Simulation summary

We ran r²SCAN+rVV10 on CrAsSe4 in C2/m and found that its heat of formation is -0.35 eV per atom.

When BaSr2In9 in R-3m is calculated with r2SCAN, the ratio of absorption cross-section to particle volume for a small sphere suspended in water at wavelengths of 400 to 700 nm is 14 μm²/μm³ and the ratio of absorption cross-section to particle volume for a small sphere suspended in water at wavelengths of 700 to 1350 nm is 3.2 μm²/μm³.

When YCoRuSi2 in I-4m2 is calculated with r2SCAN, the partial DOS of Y 4d states at E_F per eV and Y atom is 0.49, the partial DOS of Co 3d states at E_F per eV and Co atom is 0.46, the partial DOS of Ru 4d states at E_F per eV and Ru atom is 0.37 and the partial DOS of Si 3p states at E_F per eV and Si atom is 0.14.

We ran r²SCAN+rVV10 on BaSr2S3 in Immm (at 600 K) and found that its phonon thermal conductivity along the a axis is 3.0 W/(m·K), its κ_lat (b axis) is 3.0 W/(m·K) and its lattice part of the thermal conductivity along c is 2.7 W/(m·K).

We ran r2SCAN on Sc2V4Ge3C3 in C2/c and found that its free-carrier plasma frequency is 2.36 eV, its rms Fermi velocity ⟨v_F²⟩^(1/2) is 2.19 ×10⁵ m/s, its ρλ is 21.7 ×10⁻¹⁶ Ω m², its smallest principal plasma frequency is 1.54 eV, its largest principal plasma frequency is 2.70 eV and its resistivity–mean free path product along the best axis is 16.8 ×10⁻¹⁶ Ω m².

When Ge substituting for As (GeAs) in SbAs3Se6 in P2_1/m (site 2e at 0.91 0.25 0.15) is calculated with r²SCAN+rVV10 with HSE06 band edges, the (0/−1) acceptor level above the valence band is 0.04 eV and the (0/−1) acceptor level below the conduction band is 0.91 eV.

When Y2Mn2O7 in Fd-3m (temperature: 300, mass of: Y, mass: 22.2) is calculated with Boltzmann equation in r²SCAN+U, with Y's mass set to 22.2, the average frequency-normalised phonon broadening at 300 K from Boltzmann transport in r2SCAN+U with a modified mass for one element is 1.80 %, the relative coherence contribution to the lattice thermal conductivity at 300 K (BTE, r2SCAN+U, mass of one element modified) is 8.00 %, the relative contribution of four-phonon processes to the scattering of heat-carrying modes at 300 K, from the r²SCAN+U Boltzmann transport equation with the atomic mass of one element modified is 5.0 % and the phonon mean free path at 50% cumulative lattice thermal conductivity at 300 K (BTE, r2SCAN+U, one element's mass changed) is 48.2 nm.

When K14(Se3)(PO4)4 in P1 is calculated with r2SCAN, the heat of formation is -2.17 eV per atom.

We ran r2SCAN on LiSr2(CN2)I3 in Fd-3m and found that its G is 16.4 GPa, its E-modulus is 42.8 GPa, its Poisson's ratio ν is 0.31, its crystal density is 4.45 g/cc, its K is 36.8 GPa and its elastic anisotropy (universal index) is 0.17.

We ran r²SCAN+rVV10 on Sb0.54Te0.25Se0.14Ge0.07 glass (remark: a learned potential made the glass; this method failed its lab check; its conductivities tend to be low) and found that its 100 K thermal conductivity by the Allen-Feldman (AF) method is 0.151 W/(m·K), its 150 K thermal conductivity by the Allen-Feldman (AF) method is 0.157 W/(m·K), its 200 K thermal conductivity by the Allen-Feldman (AF) method is 0.160 W/(m·K), its 250 K thermal conductivity by the Allen-Feldman (AF) method is 0.161 W/(m·K), its 400 K thermal conductivity by the Allen-Feldman (AF) method is 0.162 W/(m·K) and its 500 K thermal conductivity by the Allen-Feldman (AF) method is 0.162 W/(m·K).

We ran r²SCAN+rVV10 and r²SCAN on Mg2P2Se6 in R-3 and found that its average energy of the polar longitudinal-optic modes is 35 meV.

We ran r²SCAN+rVV10 and r²SCAN on WMoSe2S2 in P-3m1 and found that its average energy of the polar longitudinal-optic modes is 38 meV.